Calculated properties

cubic antiperovskite Ca3GeO in Pm-3m
functional: PBEsol
unit-cell volume (Z = 1): 102.3 Å³
volume per atom: 20.45 Å³

intermetallic Ta6VPt in #200
functional: r2SCAN
conventional cell volume: 137.7 Å³
number of atoms in the cell: 8

MnSbTe4 in C2/m
functional: r²SCAN+rVV10
cell volume V (Z = 2): 348.0 Å³
volume per atom: 29.00 Å³

Bi31MnO32Se16 in P4mm
functional: r2SCAN
cell volume V (80 atoms): 1486 Å³

intermetallic MnNi3Al4 in #123
functional: MACE-MPA-0 (machine-learned potential)
conventional cell volume (8 atoms): 98.04 Å³

orthorhombic ZnGeN2 in #33
functional: r²SCAN+SOC
cell volume V (16 atoms): 181.5 Å³
volume per atom: 11.35 Å³

Mg4(CN2)N2 in #166
functional: r2SCAN
conventional cell volume (hexagonal axes): 305.9 Å³
number of formula units Z: 3

Cu2Sb-type MnAlGe
functional: SevenNet-l3i5 (machine-learned potential)
cell volume V: 89.61 Å³
number of atoms in the cell: 6

intermetallic Sc4Ag2HgAl in #166
functional: PBEsol
cell volume (hexagonal axes, 24 atoms): 473.8 Å³

BaZr(BO3)2 in #148
functional: r2SCAN
volume of the unit cell (hexagonal axes): 394.5 Å³
number of atoms in the cell: 30

ordered CdTe0.5Se0.5 in #115
functional: LDA
unit-cell volume (4 atoms): 120.6 Å³

hcp Ru in P63/mmc
functional: vdW-DF-cx
unit-cell volume (2 atoms): 26.78 Å³